Simulation summary

| formula | space group | method | result |
|---|---|---|---|
| rhombohedral Si<sub>2</sub>Te<sub>3</sub> | R-3m | rev-vdW-DF2 | unit cell volume (hexagonal axes) 392.9 Å³; number of formula units Z 3; volume per atom 26.19 Å³ |
| triclinic InSnBSe<sub>5</sub> | P-1 | r2SCAN+rVV10 | unit cell volume (Z = 8) 1507 Å³ |
| monoclinic SrNdMgTaO<sub>6</sub> | Pc | r²SCAN | unit cell volume (Z = 2) 250.4 Å³ |
| BaCu4S3 | P4/mmm | r²SCAN | unit cell volume 137.9 Å³; number of atoms in the cell 8 |
| monoclinic C<sub>6</sub>H<sub>9</sub>KO<sub>8</sub> | P2<sub>1</sub> | r2SCAN+rVV10 | unit cell volume (48 atoms) 421.4 Å³ |
| monoclinic RhPbS (rhodium lead sulfide) | P2<sub>1</sub>/c | PET-MAD-S 1.6 (machine-learned potential) | unit cell volume 239.9 Å³; number of formula units Z 4 |
| rhombohedral Li<sub>3</sub>WO<sub>3</sub>F<sub>3</sub> | R3 | HSE | unit cell volume (hexagonal axes) 311.4 Å³; number of formula units Z 3 |
| monoclinic La<sub>4</sub>Ga<sub>2</sub>Si<sub>5</sub>Ge | C2 | HSE | unit cell volume (24 atoms) 533.4 Å³ |